crystal	space group	method	result
AuAg2Sb3	Fmm2	GGA-PBE	volume of the unit cell (Z = 4) 554.2 Å³
Pb2WO5	C2/m	GGA-PBE	unit cell volume 602.6 Å³; number of formula units Z 4; volume per atom 18.83 Å³
Rh5Cu2	Immm	r²SCAN	volume of the conventional unit cell (Z = 2) 184.7 Å³
CaMgAsN3	P2_1	GGA-PBEsol	volume of the unit cell (Z = 2) 160.4 Å³
CuAuIn2Se4	I-42m	r2SCAN+rVV10	cell volume (16 atoms) 409.6 Å³
rock-salt barium telluride	-	PET-OMat-S (machine-learned potential)	unit cell volume 356.5 Å³; number of atoms in the cell 8
LuHTe	P-6m2	r2SCAN+rVV10	cell volume V (3 atoms) 54.24 Å³
cubic niobium monocarbide	-	revPBE	conventional cell volume 91.26 Å³; number of atoms in the cell 8